First-principles data

Q: What does PET-OMat-S (machine-learned potential) give for VRhPtPd (space group P4mm)?
A: The cell volume is 58.07 Å³ and the number of atoms in the cell is 4.

Task: estimate the EAM (force field) result for Co2Pt4AuCu (space group P4mm, no. 99).
Answer: cell volume V 109.3 Å³, number of atoms in the cell 8 and volume per atom 13.66 Å³

Q: What does DFT-HSE06 give for Ra2LaNbO6 (space group C2/m)?
A: The cell volume V (Z = 2) is 331.8 Å³ and the volume per atom is 16.59 Å³.

Q: What does DFT-PBEsol give for fcc Ti?
A: The cell volume (4 atoms) is 66.65 Å³.

Q: What does DFT-r2SCAN give for YPd5In2 (space group I4/mmm, no. 139)?
A: The unit-cell volume (16 atoms) is 277.9 Å³ and the volume per atom is 17.37 Å³.

Task: estimate the PET-OMat-S (machine-learned potential) result for L11 CuNi (space group R-3m, no. 166).
Answer: unit cell volume (hexagonal axes) 66.99 Å³ and number of formula units Z 3

Q: What does PET-OMAD-S (machine-learned potential) give for Sr3Au2Ge2 (space group C2/m, no. 12)?
A: The cell volume V is 378.4 Å³ and the number of atoms in the cell is 14.

Q: What does r2SCAN+rVV10 give for nickeline (NiAs) (space group P63/mmc, no. 194)?
A: The conventional cell volume is 55.80 Å³, the number of formula units Z is 2 and the volume per atom is 13.95 Å³.

Task: estimate the optB86b-vdW result for ZrTaC2 (space group R-3m, no. 166).
Answer: cell volume V (hexagonal axes) 143.4 Å³, number of formula units Z 3 and volume per atom 11.95 Å³

Task: estimate the DFT-r2SCAN result for AgIn2PTe2 (space group I-4m2, no. 119).
Answer: cell volume V 372.1 Å³ and number of atoms in the cell 12

Task: estimate the r2SCAN+rVV10 result for Na2DyCl5 (space group Pnma).
Answer: conventional cell volume (32 atoms) 723.8 Å³

Task: estimate the DFT-r2SCAN result for Pd8Si (space group P4/mmm).
Answer: unit cell volume 270.9 Å³ and number of formula units Z 2

Task: estimate the AM05 result for ordered NbAs0.5P0.5 (space group Cm, no. 8).
Answer: unit cell volume (16 atoms) 261.8 Å³ and volume per atom 16.36 Å³

Task: estimate the DFT-PBEsol result for NbRuCu2 (space group P4/mmm).
Answer: unit cell volume 53.60 Å³ and number of atoms in the cell 4

Q: What does PET-MAD-S 1.6 (machine-learned potential) give for Ti2TaW3Al10 (space group P4mm)?
A: The unit cell volume (16 atoms) is 246.6 Å³.

Q: What does DFT-PBEsol give for Cd2Zn2Hg2S3Se3 (space group Cm)?
A: The unit cell volume is 592.6 Å³ and the number of formula units Z is 2.